DFT results

SOGGA11 run on Sc2InN (space group C2/m) finished: conventional cell volume = 142.2 Å³, number of formula units Z = 2
r²SCAN run on CuSbF6 (space group R-3) finished: conventional cell volume (hexagonal axes, 24 atoms) = 356.7 Å³
r2SCAN+rVV10 run on As2TeI (space group R-3m) finished: conventional cell volume (hexagonal axes) = 714.5 Å³, number of atoms in the cell = 24
MACE-MPA-0 (machine-learned potential) run on LaSc2YO6 (space group R32) finished: conventional cell volume (hexagonal axes) = 394.2 Å³, number of formula units Z = 3